r2SCAN meta-GGA gives Ga₂Mg₃Sn₂ (space group C2/m, no. 12) a colour CIELAB (L*) of 81, a colour CIELAB (a*) of -1, a colour CIELAB (b*) of -5 and a colour CIELAB (C*) of 5.
r2SCAN meta-GGA predicts that Ag₂AlGaSr (space group Imm2, no. 44) has a colour CIELAB (L*) of 84, a colour CIELAB (a*) of -1, a colour CIELAB (b*) of -1 and a colour CIELAB (C*) of 2.
r2SCAN meta-GGA gives Au₄Ca₃Ge₂ (space group C2/m, no. 12) a colour CIELAB (L*) of 78, a colour CIELAB (a*) of 1, a colour CIELAB (b*) of 5 and a colour CIELAB (C*) of 5.
r2SCAN meta-GGA gives Al₂Pd₉Zn (space group P4/mmm, no. 123) a colour CIELAB (L*) of 85, a colour CIELAB (a*) of -3, a colour CIELAB (b*) of 3 and a colour CIELAB (C*) of 5.
r2SCAN meta-GGA gives Cu₂IrZn₂ (space group C2/c, no. 15) a colour CIELAB (L*) of 80, a colour CIELAB (a*) of 3, a colour CIELAB (b*) of 5 and a colour CIELAB (C*) of 6.
r2SCAN meta-GGA predicts that Zr4CO (space group Pnc2) has a colour CIELAB (L*) of 73, a colour CIELAB (a*) of 0.00, a colour CIELAB (b*) of 2 and a colour CIELAB (C*) of 2.
r2SCAN meta-GGA predicts that STcTe (space group F4̄3m, no. 216) has a colour CIELAB (L*) of 71, a colour CIELAB (a*) of 5, a colour CIELAB (b*) of -5 and a colour CIELAB (C*) of 7.
r2SCAN+rVV10 gives CTa₂Te₂ (space group P3̄m1, no. 164) a colour CIELAB (L*) of 68, a colour CIELAB (a*) of 8, a colour CIELAB (b*) of -7 and a colour CIELAB (C*) of 11.
r2SCAN meta-GGA gives Ge₆Pt₄Sc₅ (space group Immm, no. 71) a colour CIELAB (L*) of 75, a colour CIELAB (a*) of 1, a colour CIELAB (b*) of 0.00 and a colour CIELAB (C*) of 1.
r2SCAN meta-GGA predicts that Au₅Pd₇ (space group C2/m, no. 12) has a colour CIELAB (L*) of 82, a colour CIELAB (a*) of 0.00, a colour CIELAB (b*) of 4 and a colour CIELAB (C*) of 4.
r2SCAN meta-GGA predicts that Hf3Ru4Ge (space group Pmmm) has a colour CIELAB (L*) of 75, a colour CIELAB (a*) of 1, a colour CIELAB (b*) of 0.00 and a colour CIELAB (C*) of 1.
r2SCAN meta-GGA predicts that CeNi4Al (space group Cmmm) has a colour CIELAB (L*) of 82, a colour CIELAB (a*) of 0.00, a colour CIELAB (b*) of 3 and a colour CIELAB (C*) of 3.
r2SCAN meta-GGA gives AlCu₈Zn₂ (space group C2/m, no. 12) a colour CIELAB (L*) of 90, a colour CIELAB (a*) of 5, a colour CIELAB (b*) of 31 and a colour CIELAB (C*) of 32.
r2SCAN meta-GGA gives Co3PtAl4 (space group P4/mmm) a colour CIELAB (L*) of 72, a colour CIELAB (a*) of 3, a colour CIELAB (b*) of 3 and a colour CIELAB (C*) of 4.
r2SCAN+rVV10 predicts that CaLa₂Te₄Y (space group P2/m, no. 10) has a colour CIELAB (L*) of 43, a colour CIELAB (a*) of 18, a colour CIELAB (b*) of -8 and a colour CIELAB (C*) of 20.
r2SCAN meta-GGA predicts that Ir₃Sb₄Sr₂ (space group Fmmm, no. 69) has a colour CIELAB (L*) of 75, a colour CIELAB (a*) of 0.00, a colour CIELAB (b*) of -4 and a colour CIELAB (C*) of 4.